Ag2AsPSe4 (P1)
functional: r2SCAN+rVV10 and r2SCAN
conduction-band Fröhlich electron–phonon coupling constant: 0.401
electron-polaron binding energy Eb: 7.8 meV
conduction-band polaron mass: 0.50 m0
average ħω_LO: 20 meV

In2O7P2 (P21/c, monoclinic)
functional: r2SCAN
conduction-band Fröhlich electron–phonon coupling constant: 6.11
hole polaron coupling constant (Froehlich alpha): 15.1
average ħω_LO: 32 meV

Mg2ZnCrN4 (I-42m)
functional: r2SCAN
conduction-band Fröhlich electron–phonon coupling constant: 1.16
electron-polaron binding energy Eb: 90 meV
conduction-band polaron mass: 1.1 m0
average ħω_LO: 75 meV

CaO3P (P21/c, monoclinic)
functional: r2SCAN
conduction-band Fröhlich electron–phonon coupling constant: 3.59
electron-polaron binding energy Eb: 227 meV
conduction-band polaron mass: 2.5 m0
hole polaron coupling constant (Froehlich alpha): 5.57
average ħω_LO: 60 meV

H6K2Pt (Fm-3m, cubic)
functional: r2SCAN
conduction-band Fröhlich electron–phonon coupling constant: 3.20
electron-polaron binding energy Eb: 103 meV
conduction-band polaron mass: 1.1 m0
average ħω_LO: 31 meV

P6Pt4Sr (C2/c, monoclinic)
functional: r2SCAN
conduction-band Fröhlich electron–phonon coupling constant: 0.151
electron-polaron binding energy Eb: 3.8 meV
conduction-band polaron mass: 0.32 m0
average ħω_LO: 25 meV

BaCaPb (Pnma, orthorhombic)
functional: r2SCAN
conduction-band Fröhlich electron–phonon coupling constant: 0.578
electron-polaron binding energy Eb: 7.1 meV
conduction-band polaron mass: 0.35 m0
hole polaron coupling constant (Froehlich alpha): 0.760
hole polaron binding energy: 9.4 meV
hole polaron effective mass: 0.65 m0

o-PSi
functional: r2SCAN+rVV10 and r2SCAN
conduction-band Fröhlich electron–phonon coupling constant: 0.126
electron-polaron binding energy Eb: 6.6 meV
conduction-band polaron mass: 0.59 m0
hole polaron coupling constant (Froehlich alpha): 0.166
hole polaron binding energy: 8.8 meV
hole polaron effective mass: 0.96 m0

BiLuO3 (C2/c, monoclinic)
functional: r2SCAN
conduction-band Fröhlich electron–phonon coupling constant: 2.57
electron-polaron binding energy Eb: 119 meV
conduction-band polaron mass: 1.1 m0
average ħω_LO: 44 meV

ScSiTe3 (P-31m, trigonal)
functional: r2SCAN+rVV10 and r2SCAN
conduction-band Fröhlich electron–phonon coupling constant: 0.429
electron-polaron binding energy Eb: 12 meV
conduction-band polaron mass: 0.59 m0
hole polaron coupling constant (Froehlich alpha): 0.384
hole polaron binding energy: 11 meV

BiClTe (P63mc, hexagonal)
functional: r2SCAN+rVV10 and r2SCAN
conduction-band Fröhlich electron–phonon coupling constant: 0.967
electron-polaron binding energy Eb: 20 meV
conduction-band polaron mass: 0.26 m0
hole polaron coupling constant (Froehlich alpha): 1.92
hole polaron binding energy: 40 meV
hole polaron effective mass: 1.3 m0

MgN2O6 (Pa-3, cubic)
functional: r2SCAN
conduction-band Fröhlich electron–phonon coupling constant: 15.8
average ħω_LO: 63 meV

vacancy-ordered double perovskite Cl6PdRb2
functional: r2SCAN+rVV10 and r2SCAN
conduction-band Fröhlich electron–phonon coupling constant: 2.48
electron-polaron binding energy Eb: 39 meV
conduction-band polaron mass: 1.1 m0
hole polaron coupling constant (Froehlich alpha): 4.31
hole polaron binding energy: 69 meV
hole polaron effective mass: 5.9 m0

GaInO3 (R-3, rhombohedral)
functional: r2SCAN
conduction-band Fröhlich electron–phonon coupling constant: 1.02
electron-polaron binding energy Eb: 75 meV
conduction-band polaron mass: 0.26 m0
average ħω_LO: 73 meV

minyulite (KAl2(PO4)2F·4H2O)
functional: r2SCAN+rVV10 and r2SCAN
conduction-band Fröhlich electron–phonon coupling constant: 2.59
electron-polaron binding energy Eb: 208 meV
conduction-band polaron mass: 0.95 m0
average ħω_LO: 78 meV

BaHIO (Pnma, orthorhombic)
functional: r2SCAN+rVV10 and r2SCAN
conduction-band Fröhlich electron–phonon coupling constant: 3.23
electron-polaron binding energy Eb: 83 meV
conduction-band polaron mass: 1.3 m0
hole polaron coupling constant (Froehlich alpha): 5.45
average ħω_LO: 25 meV

CH3NH3AsO2·H2O (P21, monoclinic)
functional: r2SCAN+rVV10 and r2SCAN
conduction-band Fröhlich electron–phonon coupling constant: 4.95
electron-polaron binding energy Eb: 299 meV
hole polaron coupling constant (Froehlich alpha): 5.67
average ħω_LO: 58 meV

BLiO4Si (I-4, tetragonal)
functional: r2SCAN
conduction-band Fröhlich electron–phonon coupling constant: 1.87
electron-polaron binding energy Eb: 207 meV
conduction-band polaron mass: 0.82 m0
hole polaron coupling constant (Froehlich alpha): 4.24
hole polaron binding energy: 486 meV

BaCa2MgO8Si2 (P-3, trigonal)
functional: r2SCAN
conduction-band Fröhlich electron–phonon coupling constant: 2.52
electron-polaron binding energy Eb: 150 meV
conduction-band polaron mass: 0.71 m0
hole polaron coupling constant (Froehlich alpha): 9.50
average ħω_LO: 57 meV

wurtzite AsGa
functional: r2SCAN
conduction-band Fröhlich electron–phonon coupling constant: 0.060
electron-polaron binding energy Eb: 2.1 meV
conduction-band polaron mass: 0.057 m0
hole polaron coupling constant (Froehlich alpha): 0.158
hole polaron binding energy: 5.6 meV
hole polaron effective mass: 0.51 m0

AlSe3Si (P-31m, trigonal)
functional: r2SCAN+rVV10 and r2SCAN
conduction-band Fröhlich electron–phonon coupling constant: 0.403
electron-polaron binding energy Eb: 15 meV
conduction-band polaron mass: 0.19 m0
hole polaron coupling constant (Froehlich alpha): 1.07
hole polaron binding energy: 41 meV
hole polaron effective mass: 1.3 m0

MgSb2Sr2 (Cmc21, orthorhombic)
functional: r2SCAN+rVV10 and r2SCAN
conduction-band Fröhlich electron–phonon coupling constant: 0.785
electron-polaron binding energy Eb: 16 meV
conduction-band polaron mass: 0.36 m0
hole polaron coupling constant (Froehlich alpha): 0.976
hole polaron binding energy: 21 meV
hole polaron effective mass: 0.64 m0

kalicinite (KHCO3)
functional: r2SCAN+rVV10 and r2SCAN
conduction-band Fröhlich electron–phonon coupling constant: 3.96
electron-polaron binding energy Eb: 209 meV
conduction-band polaron mass: 2.2 m0
hole polaron coupling constant (Froehlich alpha): 9.43
average ħω_LO: 51 meV

K4Be3O5 (C2/c)
functional: r2SCAN
conduction-band Fröhlich electron–phonon coupling constant: 3.56
electron-polaron binding energy Eb: 163 meV
conduction-band polaron mass: 1.1 m0
hole polaron coupling constant (Froehlich alpha): 15.3
average ħω_LO: 43 meV

cubic perovskite Br3CdCs
functional: r2SCAN+rVV10 and r2SCAN
conduction-band Fröhlich electron–phonon coupling constant: 2.40
electron-polaron binding energy Eb: 38 meV
conduction-band polaron mass: 0.31 m0
hole polaron coupling constant (Froehlich alpha): 5.58
average ħω_LO: 15 meV

Cu2O5S2Sc2Sr3 (I4/mmm, tetragonal)
functional: r2SCAN
conduction-band Fröhlich electron–phonon coupling constant: 2.36
electron-polaron binding energy Eb: 88 meV
conduction-band polaron mass: 0.65 m0
average ħω_LO: 36 meV

Ag2BGaS4 (I-4, tetragonal)
functional: r2SCAN
conduction-band Fröhlich electron–phonon coupling constant: 0.402
electron-polaron binding energy Eb: 15 meV
conduction-band polaron mass: 0.23 m0
hole polaron coupling constant (Froehlich alpha): 0.836
hole polaron binding energy: 32 meV
hole polaron effective mass: 1.1 m0

F12MgSb2 (P-1, triclinic)
functional: r2SCAN+rVV10 and r2SCAN
conduction-band Fröhlich electron–phonon coupling constant: 3.61
electron-polaron binding energy Eb: 197 meV
conduction-band polaron mass: 1.7 m0
average ħω_LO: 52 meV

As4Sn3 (P-43m, cubic)
functional: r2SCAN+rVV10 and r2SCAN
conduction-band Fröhlich electron–phonon coupling constant: 0.089
electron-polaron binding energy Eb: 2.2 meV
conduction-band polaron mass: 0.23 m0
hole polaron coupling constant (Froehlich alpha): 0.127
hole polaron binding energy: 3.2 meV
hole polaron effective mass: 0.41 m0

AlF4K (P21/m, monoclinic)
functional: r2SCAN
conduction-band Fröhlich electron–phonon coupling constant: 3.95
electron-polaron binding energy Eb: 236 meV
conduction-band polaron mass: 1.4 m0
hole polaron coupling constant (Froehlich alpha): 16.5
average ħω_LO: 56 meV

ordered Mg0.25Cd0.75Se (P-43m, cubic)
functional: r2SCAN+rVV10 and r2SCAN
conduction-band Fröhlich electron–phonon coupling constant: 0.509
electron-polaron binding energy Eb: 14 meV
conduction-band polaron mass: 0.15 m0
hole polaron coupling constant (Froehlich alpha): 1.29
hole polaron binding energy: 35 meV
hole polaron effective mass: 1.2 m0

NaO4SiY (Pnma, orthorhombic)
functional: r2SCAN
conduction-band Fröhlich electron–phonon coupling constant: 2.33
electron-polaron binding energy Eb: 165 meV
conduction-band polaron mass: 0.85 m0
average ħω_LO: 68 meV